Calculated properties

Within DFT (r2SCAN), LiBaGaN2 (C2/m) is found to have an energy above the ground-state hull of 53 meV per atom, a cohesion energy of 3.85 eV/atom and a crystal density of 5.62 g/cm^3. Within r²SCAN+rVV10, Mn2IrS6 (P-1) is found to have an energy above the ground-state hull of 64 meV per atom, a cohesion energy of 4.31 eV/atom, a crystal density of 4.91 g/cm^3 and a DFT+SOC formation energy of -0.647 eV/atom. FeBr3 (R-3) was studied in r²SCAN+U+rVV10, where its energy above the ground-state hull equals 0.0 meV per atom and its crystal density equals 4.47 g/cm^3. In the lab, it shows a density of 4.5 g/cm³ (hexagonal). Tl2AgAsSe4 (P1) was studied in r²SCAN+rVV10, where its energy above the ground-state hull equals 13 meV per atom, its cohesion energy equals 2.97 eV/atom, its crystal density equals 6.98 g/cm^3 and its DFT+SOC formation energy equals -0.218 eV/atom. Within DFT (r2SCAN), NbO2F (P2_12_12_1) is found to have an energy above the ground-state hull of 47 meV per atom, a cohesion energy of 6.30 eV/atom and a crystal density of 4.62 g/cm^3. Experiment gives NbO2F (cubic, Pm-3m) a density of 4 g/cm³ (298 K). Within r²SCAN+rVV10, C6H4Cl2N2NiS (Pmma) is found to have an energy above the ground-state hull of 249 meV per atom, a cohesion energy of 4.91 eV/atom and a crystal density of 2.28 g/cm^3. Within DFT (r2SCAN), LiFeAlH6 (P6_3) is found to have an energy above the ground-state hull of 0.0 meV per atom, a cohesion energy of 2.88 eV/atom and a crystal density of 2.28 g/cm^3. K2Mg3Cl8 (C2/m) was studied in r²SCAN+rVV10, where its energy above the ground-state hull equals 23 meV per atom, its cohesion energy equals 3.62 eV/atom and its crystal density equals 2.14 g/cm^3. Cs2KPdF6 (I4/mmm) was studied in DFT (r2SCAN), where its energy above the ground-state hull equals 0.0 meV per atom, its cohesion energy equals 3.66 eV/atom and its crystal density equals 4.56 g/cm^3. Within DFT (r2SCAN), LiNbO3-type MgSnO3 is found to have an energy above the ground-state hull of 6 meV per atom, a cohesion energy of 5.01 eV/atom, a crystal density of 5.70 g/cm^3 and a DFT+SOC formation energy of -2.308 eV/atom. AgIn2SbTe2 (Cmc2_1) was studied in r²SCAN+rVV10, where its energy above the ground-state hull equals 85 meV per atom, its cohesion energy equals 2.92 eV/atom, its crystal density equals 5.78 g/cm^3 and its DFT+SOC formation energy equals -0.204 eV/atom. Within r²SCAN+U+rVV10, CsMgTiBr6 (C2) is found to have an energy above the ground-state hull of 51 meV per atom and a crystal density of 3.52 g/cm^3. CsHgSiTe3 (C2/m) was studied in r²SCAN+rVV10, where its energy above the ground-state hull equals 45 meV per atom, its cohesion energy equals 2.79 eV/atom, its crystal density equals 5.57 g/cm^3 and its DFT+SOC formation energy equals -0.486 eV/atom. Within r²SCAN+rVV10, NaTl2SbS4 (Pmn2_1) is found to have an energy above the ground-state hull of 64 meV per atom, a cohesion energy of 3.13 eV/atom, a crystal density of 4.72 g/cm^3 and a DFT+SOC formation energy of -0.471 eV/atom. Within r²SCAN+U, NiIr2F8 (C2/m) is found to have an energy above the ground-state hull of 181 meV per atom, a crystal density of 7.66 g/cm^3 and a DFT+SOC formation energy of -1.620 eV/atom. Within r²SCAN+U+rVV10, Rb2CuMnCl5 (Cmc2_1) is found to have an energy above the ground-state hull of 39 meV per atom and a crystal density of 3.29 g/cm^3.